Calculated properties

When trigonal Cd3HgS2Se2 in P3m1 is calculated with MACE-MPA-0 (machine-learned potential), the unit cell volume (8 atoms) is 227.5 Å³ and the volume per atom is 28.44 Å³.